First-principles data

At the DFT-r2SCAN level, Pd2BaAsP in I4/mmm shows a modulus of rigidity (G) of 40.6 GPa, a modulus of elasticity of 103 GPa, a Poisson's ratio σ of 0.27, a density ρ of 7.37 g/cc, a bulk modulus of 71.9 GPa and a universal elastic anisotropy index of 0.19. At the HSE06+BSE level, C2H6N10O2 in P-1 ((001)-plane biaxial strain: -1%) shows a binding energy E_b of the lowest-energy direct exciton of 1.685 eV, a lowest optically allowed excitonic transition energy of 3.434 eV and a RI at 589 nm (incl. excitons) of 1.905. At the r²SCAN+rVV10 level, Gd2SbI2 in P-3m1 shows a Gd 5d orbital occupancy per atom of 2.1, a Gd 4f orbital occupancy per atom of 7.1, a gadolinium 4f band centre (filled states only, Fermi level at zero) of -6.39 eV, a Sb 5s orbital occupancy per atom of 1.5, an antimony 5s band centre (filled states only, Fermi level at zero) of -9.88 eV and a Sb 5p orbital occupancy per atom of 3.8. At the DFT-HSE06 level, VBeRbO4 in Pna21 shows a calculated min. direct gap of 5.13 eV and a calculated fundamental gap including spin–orbit effects of 5.11 eV. According to HSE06 + spin-orbit coupling, Cu2BaSiTe4 in I222 has a σ_c/τ (undoped, 300 K) of 1.2e-05 ×10¹⁸ per Ω m s, a σ_c/τ (undoped, 600 K) of 0.0098 ×10¹⁸ per Ω m s and a σ_c/τ (undoped, 900 K) of 0.11 ×10¹⁸ per Ω m s. At the DFT-r2SCAN level, the neutral N vacancy (next to 1 Ge and 3 Si) in Sn2GeSi3N8 in R3m (28-atom simulation cell) shows an average outward displacement of the defect's nearest neighbors of 0.075 Å and a largest host-atom relaxation distance of 0.118 Å. According to DFT-r2SCAN, TiBaGe2O7 in C2 has a B_0 of 105 GPa. According to DFT-r2SCAN, Pt2PdAl in Fmmm has a minimum platinum–aluminum bond distance d_min of 2.52 Å and a minimum palladium–aluminum bond distance d_min of 2.53 Å. At the DFT-PBEsol level, Mg2Cd2HgS5 in Imm2 shows a low-frequency dielectric constant of 9.7. According to r²SCAN with HSE06 band edges, ZrGa/InAlAs2(001) (remark: this method failed its lab check) has an electron Schottky barrier of 0.33 eV and a hole Schottky barrier of 1.03 eV. At the r²SCAN with HSE06 band edges level, Cl on O's site in Y2(CO3)3 in I213 (site 12b at 0.48 0 0.25) (remark: further charges may be stable) shows an emission bandwidth at 300 K for hole capture by a center of charge 0 of 1.11 eV. According to r²SCAN+U, Ca2CrNbO6 in P21/c has a Ca RMS displacement per axis at 0 K of 0.048 Å, a Cr RMS displacement per axis at 0 K of 0.035 Å, a Nb RMS displacement per axis at 0 K of 0.031 Å and an O RMS displacement per axis at 0 K of 0.055 Å.